Crystal & Symmetry & Method & Calculated E_gap [eV] \\
\hline
WHgBa2O6 & I4/m, #87 & hybrid DFT (HSE06) & 3.41 \\
Al2VO8P & I-4, #82 & r2SCAN+U & 4.10 \\